Simulation summary

Within r²SCAN+rVV10 shifted to the HSE06 gap, Ba2MgZrSe5 [Cmc21] is found to have a computed absorption threshold measured from the band-gap energy of 0.40 eV, a direct absorption edge (α = 10 μm⁻¹) of 2.80 eV, a direct optical absorption coefficient α at λ = 589 nm of 1.7 per μm and a theoretical maximum power conversion efficiency of a 0.5 μm thick solar cell from direct absorption of 19.3 %.
Within DFT (r2SCAN), Mg6Ga8Al [R-3] is found to have an absolute value of the nuclear quadrupole coupling constant of aluminum of 5.03 MHz and a highest ν_NQR(Al) of 1.51 MHz.